Simulation summary

crystal & space group & theory & result \\
\hline
Sc2ZrCo & P4/mmm & r²SCAN & mean Bader effective charge QB of Sc 1.27 e; mean Bader effective charge QB of Zr -0.66 e; mean Bader effective charge QB of Co -1.89 e \\
La3 N11 Si6 & P4bm, #100 & r²SCAN & crystallographic density Dx 4.87 g/cm³; formation energy with respect to competing phases -29 meV/atom; E_coh per atom 6.15 eV atom⁻¹ \\
CuInSnSe4 & I-4 & r2SCAN+rVV10 & one-dimensional rms displacement of Cu atoms at 298 K 0.141 Å; one-dimensional rms displacement of In atoms at 298 K 0.117 Å; one-dimensional rms displacement of Sn atoms at 298 K 0.113 Å; one-dimensional rms displacement of Se atoms at 298 K 0.117 Å \\
Ag3 Cl2 F6 Mn1 & C2/m, #12 & HSE06 & calculated Eg 0.05 eV \\